{"compound": "C16H17NO4SZn", "space_group": "P21", "method": "r²SCAN+rVV10", "single-crystal elastic constant C44 [GPa]": 4.4, "single-crystal elastic constant C55 [GPa]": 6.3, "single-crystal elastic constant C66 [GPa]": 5.6, "single-crystal elastic constant C15 [GPa]": -2.7, "single-crystal elastic constant C25 [GPa]": 3.4, "single-crystal elastic constant C35 [GPa]": -4.3}
{"compound": "BaLaCuTe3", "space_group": "Cmcm", "method": "r²SCAN+rVV10", "single-crystal elastic constant C11 [GPa]": 77.3, "single-crystal elastic constant C12 [GPa]": 28.9, "single-crystal elastic constant C13 [GPa]": 16.4, "single-crystal elastic constant C22 [GPa]": 49.6, "single-crystal elastic constant C23 [GPa]": 26.0, "single-crystal elastic constant C33 [GPa]": 72.6}
{"compound": "Zn13Al16", "space_group": "I-43m", "method": "DFT-r2SCAN", "single-crystal elastic constant C11 [GPa]": 121, "single-crystal elastic constant C12 [GPa]": 61.6, "single-crystal elastic constant C44 [GPa]": 21.8}
{"compound": "orthorhombic VRuIr2", "space_group": "Ama2, #40", "method": "DFT-r2SCAN", "single-crystal elastic constant C44 [GPa]": 206, "single-crystal elastic constant C55 [GPa]": 163, "single-crystal elastic constant C66 [GPa]": 164}
{"compound": "monoclinic Ti2V4Al3", "space_group": "C2/m, #12", "method": "DFT-r2SCAN", "single-crystal elastic constant C44 [GPa]": 90.8, "single-crystal elastic constant C55 [GPa]": 91.8, "single-crystal elastic constant C66 [GPa]": 59.0, "single-crystal elastic constant C15 [GPa]": 11.3, "single-crystal elastic constant C25 [GPa]": 27.9, "single-crystal elastic constant C35 [GPa]": -36.2}
{"compound": "orthorhombic Sc4O4S3", "space_group": "Amm2, #38", "method": "DFT-r2SCAN", "single-crystal elastic constant C11 [GPa]": 242, "single-crystal elastic constant C12 [GPa]": 73.5, "single-crystal elastic constant C13 [GPa]": 52.1, "single-crystal elastic constant C22 [GPa]": 251, "single-crystal elastic constant C23 [GPa]": 63.9, "single-crystal elastic constant C33 [GPa]": 197}
{"compound": "C14H18O6", "space_group": "P-1", "method": "r²SCAN+rVV10", "single-crystal elastic constant C45 [GPa]": -11.5, "single-crystal elastic constant C46 [GPa]": 11.8, "single-crystal elastic constant C56 [GPa]": -7.6}
{"compound": "tetragonal TiMoZn6", "space_group": "P4/mmm, #123", "method": "DFT-r2SCAN", "single-crystal elastic constant C11 [GPa]": 199, "single-crystal elastic constant C12 [GPa]": 110, "single-crystal elastic constant C13 [GPa]": 92.3, "single-crystal elastic constant C33 [GPa]": 208, "single-crystal elastic constant C44 [GPa]": 94.2, "single-crystal elastic constant C66 [GPa]": 100}
{"compound": "monoclinic La6AgTe5", "space_group": "C2/m, #12", "method": "r²SCAN+rVV10", "single-crystal elastic constant C46 [GPa]": 20.3}
{"compound": "monoclinic C4H10N8NiS2", "space_group": "C2/c, #15", "method": "r²SCAN+rVV10", "single-crystal elastic constant C46 [GPa]": -1.3}
{"compound": "monoclinic C12H14CdCl2N2", "space_group": "P21/c, #14", "method": "r²SCAN+rVV10", "single-crystal elastic constant C44 [GPa]": 7.6, "single-crystal elastic constant C55 [GPa]": 7.1, "single-crystal elastic constant C66 [GPa]": 4.6, "single-crystal elastic constant C15 [GPa]": 0.5, "single-crystal elastic constant C25 [GPa]": 2.7, "single-crystal elastic constant C35 [GPa]": 3.8}
{"compound": "orthorhombic ScTi2NiIr2Al3", "space_group": "Amm2, #38", "method": "DFT-r2SCAN", "single-crystal elastic constant C44 [GPa]": 70.1, "single-crystal elastic constant C55 [GPa]": 102, "single-crystal elastic constant C66 [GPa]": 92.0}
{"compound": "cubic Sr2AuSb", "space_group": "Fm-3m, #225", "method": "r²SCAN+rVV10", "single-crystal elastic constant C11 [GPa]": 90.3, "single-crystal elastic constant C12 [GPa]": 19.1, "single-crystal elastic constant C44 [GPa]": 20.6}
{"compound": "tetragonal Ti3Rh2Ir", "space_group": "P4/mmm, #123", "method": "DFT-r2SCAN", "single-crystal elastic constant C11 [GPa]": 337, "single-crystal elastic constant C12 [GPa]": 122, "single-crystal elastic constant C13 [GPa]": 161, "single-crystal elastic constant C33 [GPa]": 317, "single-crystal elastic constant C44 [GPa]": 62.7, "single-crystal elastic constant C66 [GPa]": 58.4}
{"compound": "orthorhombic ZnSnN2", "space_group": "Pna21", "method": "DFT-r2SCAN", "single-crystal elastic constant C44 [GPa]": 62.1, "single-crystal elastic constant C55 [GPa]": 59.4, "single-crystal elastic constant C66 [GPa]": 69.9}
{"compound": "orthorhombic SnGe2Te2Se", "space_group": "Cmc21, #36", "method": "r²SCAN+rVV10", "remark": "elastically unstable", "single-crystal elastic constant C11 [GPa]": 56.2, "single-crystal elastic constant C12 [GPa]": 12.3, "single-crystal elastic constant C13 [GPa]": -0.4, "single-crystal elastic constant C22 [GPa]": 23.3, "single-crystal elastic constant C23 [GPa]": -2.5, "single-crystal elastic constant C33 [GPa]": 66.5}